Calculated properties

CdSiS2 (space group P-6m2) by LDA -> unit-cell volume (8 atoms) 166.6 Å³, volume per atom 20.83 Å³
Cs2AgLuCl6 (space group Fm-3m) by r²SCAN+rVV10 -> unit-cell volume (40 atoms) 1169 Å³, volume per atom 29.22 Å³
Sr$_{4}$OI$_{6}$ (space group P6$_{3}$mc) by r²SCAN+rVV10 -> unit-cell volume 765.2 Å³, number of formula units Z 2
CoPtNi2N (space group P4/mmm) by MACE-MPA-0 (machine-learned potential) (remark: not the ground state) -> unit-cell volume 54.28 Å³, number of atoms in the cell 5, volume per atom 10.86 Å³
Cu$_{2}$HPSe$_{4}$ (space group P1) by r²SCAN -> unit-cell volume (Z = 1) 158.7 Å³, volume per atom 19.84 Å³
Ra$_{4}$YbMn$_{3}$O$_{12}$ (space group R-3m) by r²SCAN+U -> unit-cell volume (hexagonal axes) 855.0 Å³, number of formula units Z 3
HfZr2Ti2N5 (space group Immm) by r²SCAN -> unit-cell volume 220.7 Å³, number of formula units Z 2
AgCdIrH$_{6}$ (space group F-43m) by revTPSS -> unit-cell volume 324.4 Å³, number of atoms in the cell 36, volume per atom 9.011 Å³
YCuTeS (space group P2$_{1}$/c) by r²SCAN+D4 -> unit-cell volume (Z = 4) 342.7 Å³
InGaSb$_{2}$N$_{4}$ (space group Pm) by MACE-MPA-0 (machine-learned potential) -> unit-cell volume 140.9 Å³, number of atoms in the cell 8
Ag$_{2}$PtCu$_{4}$Al$_{3}$ (space group P3m1) by GGA-PBEsol -> unit-cell volume (Z = 1) 155.3 Å³
MnAu (space group Pm-3m) by AM05 -> unit-cell volume 30.76 Å³, number of atoms in the cell 2
TiAuAl (space group F-43m) by LDA -> unit-cell volume (12 atoms) 215.2 Å³
Heusler LaAu$_{2}$In (space group Fm-3m) by GGA-PBEsol -> unit-cell volume (16 atoms) 359.3 Å³, volume per atom 22.45 Å³
Ge$_{3}$S$_{2}$Se (space group P-3m1) by PET-OMat-S (machine-learned potential) -> unit-cell volume (Z = 1) 125.8 Å³
W$_{2}$SeTe$_{3}$ (space group P3m1) by optB88-vdW -> unit-cell volume 153.8 Å³, number of atoms in the cell 6
Nb$_{3}$Au (space group P4/nmm) by GGA-PBEsol -> unit-cell volume 139.1 Å³, number of formula units Z 2
Ca$_{2}$RuNbO$_{6}$ (space group P4/mmm) by MACE-MPA-0 (machine-learned potential) -> unit-cell volume (Z = 1) 128.2 Å³
Li3Cd28VSe32 (space group P-42m) by r²SCAN+rVV10 -> unit-cell volume (64 atoms) 1779 Å³, volume per atom 27.79 Å³
MgSiF$_{6}$ (space group Fm-3m) by r²SCAN -> unit-cell volume 395.0 Å³, number of formula units Z 4, volume per atom 12.34 Å³
La$_{3}$GdO (space group Pm-3m) by r²SCAN+rVV10 -> unit-cell volume (5 atoms) 138.4 Å³, volume per atom 27.68 Å³
CdSeO$_{4}$ (space group Cmcm) by HISS -> unit-cell volume 346.7 Å³, number of atoms in the cell 24, volume per atom 14.45 Å³
CaMgAgY (space group F-43m) by PET-OMat-S (machine-learned potential) -> unit-cell volume 422.2 Å³, number of formula units Z 4
Sr$_{7}$W$_{4}$O$_{19}$ (space group C2/m) by r²SCAN -> unit-cell volume (60 atoms) 794.4 Å³
Cs$_{2}$RbScF$_{6}$ (space group Fm-3m) by SevenNet-0 (machine-learned potential) -> unit-cell volume 863.4 Å³, number of atoms in the cell 40
cubic GaN by SevenNet-l3i5 (machine-learned potential) -> unit-cell volume 94.10 Å³, number of formula units Z 4
YNi2Al (space group P63/mmc) by LAK -> unit-cell volume (8 atoms) 137.3 Å³, volume per atom 17.16 Å³
In2Ga3As4Sb (space group R3m) by LDA -> unit-cell volume (hexagonal axes, 30 atoms) 765.7 Å³
Nb$_{3}$V$_{3}$Ru$_{2}$ (space group R3m) by r²SCAN+rVV10 -> unit-cell volume (hexagonal axes, Z = 3) 358.2 Å³, volume per atom 14.92 Å³
ScRh$_{2}$Sn$_{2}$ (space group P4/nmm) by r²SCAN -> unit-cell volume 199.8 Å³, number of formula units Z 2
BaCu$_{2}$GeAs (space group I4mm) by LDA -> unit-cell volume 186.6 Å³, number of atoms in the cell 10
W$_{2}$Mo$_{2}$S$_{2}$Te$_{5}$Se (space group Cm) by r²SCAN+D3(BJ) -> unit-cell volume (24 atoms) 563.2 Å³, volume per atom 23.47 Å³